Computed values

r2SCAN+U predicts that monoclinic CoGa₂TeO₆ (space group C2/c) has a me* (DOS) of 3.2 m_e, a CB effective density of states at 300 K of 1.5e+20 cm^-3, an energy difference from the first conduction band to the next with the same spin of 0.03 eV, an effective mass of holes of 7.2 m_e, a density of states effective mass of holes of 8.0 m_e and an effective density of states for holes at T = 300 K of 5.7e+20 cm^-3.